We ran r²SCAN+U and HSE06 on K2PbNi(NO2)6 (Fm-3) and found that its frequency of the strongest IR mode is 1341 cm^-1, its integrated IR intensity (strongest peak) is 4638 km/mol, its IR intensity summed over all modes is 6358 km/mol and its maximum polar LO phonon wavenumber is 1379 cm^-1.
When Bi1 Nb6 Ta1 (Pm-3) is calculated with r2SCAN meta-GGA, the d_NN(Nb–Nb) is 2.55 Å, the nearest-neighbour Ta–Nb distance is 2.95 Å and the nearest-neighbour Nb–Bi distance is 3.00 Å.
We ran r²SCAN+rVV10 with HSE06 band edges on Cu on the Sr site in Cu1 Sb1 Sr1 (P6_3/mmc) (at the defect's most favorable μ limit) and found that its defect formation energy at the valence band maximum (q = 0) is 1.25 eV and its defect formation energy at the valence band maximum (q = -1) is 1.26 eV.
When stillwellite-type BaBAsO5 is calculated with r²SCAN+U ΔSCF, scaled to measurement, the estimated lowest 4f→5d absorption energy of Ce³⁺ is 4.41 eV.
We ran r²SCAN+rVV10 shifted to the HSE06 gap on K2 Np1 Pu1 Se4 (P2/m) and found that its calculated E_onset − E_g is 0.23 eV, its direct absorption edge (α = 10 μm⁻¹) is 2.03 eV, its α_direct at λ = 589 nm is 16 per μm and its ideal solar cell efficiency η (thickness L = 0.5 μm, direct absorption) is 24.6 %.
We ran PBEsol+DMFT at 600 K with a fixed double counting, paramagnetic on Co4 Fe1 (I4/m) and found that its E_g (DMFT, paramagnetic) is 0.0 eV, its largest DMFT instantaneous local moment m_inst along the spin quantisation axis is 2.61 μ_B and its largest long-lived local moment along one axis in paramagnetic DMFT is 2.27 μ_B.
We ran r²SCAN+U on Cs2NaPuBr6 (Fm-3m) and found that its E_hull is 0.0 meV per atom and its density is 4.43 g cm⁻³.
When Ir1 O6 Rb2 Sr2 (C2/m) is calculated with r²SCAN shifted to the HSE06 gap, the calculated E_onset − E_g is 0.08 eV, the direct absorption edge (α = 10 μm⁻¹) is 2.54 eV, the α_direct at λ = 589 nm is 0.00 per μm and the ideal solar cell efficiency η (thickness L = 0.5 μm, direct absorption) is 9.6 %.